First-principles data

Q: What does r²SCAN+rVV10 give for Ru1 Ta2 Te4 (#2)?
A: The elastic modulus c24 is -2.0 GPa, the elastic modulus c25 is 2.5 GPa, the elastic modulus c26 is -2.8 GPa, the elastic modulus c34 is 1.2 GPa, the elastic modulus c35 is -11.5 GPa and the elastic modulus c36 is -1.4 GPa.